{"formula": "Zr₃Hf₂N₄", "sg": "#164", "case": "at 12 GPa", "xc": "PBEsol", "mean atomic volume [Å³/atom]": 12.3}
{"formula": "Ta₃TiSi₂", "sg": "#42", "case": "+0.5% biaxial strain in the (001) plane", "xc": "HSE06", "lowest zone-centre optic mode frequency (negative when imaginary) [1/cm]": 113.3}
{"formula": "WSi₂/CdSe(000-1)", "xc": "r²SCAN with HSE06 band edges", "remark": "this method failed a lab check: a barrier's change between two contacts on one III–V crystal; this method failed a lab check: a barrier's change between two nitrides or other such compounds on Si or Ge", "n-type Schottky barrier [eV]": -0.116, "p-type Schottky barrier [eV]": 1.53}
{"formula": "PtNa₂O₂", "sg": "#164", "case": "on the lattice of Na2NiO2", "xc": "r²SCAN", "calculated E_g [eV]": 0.00}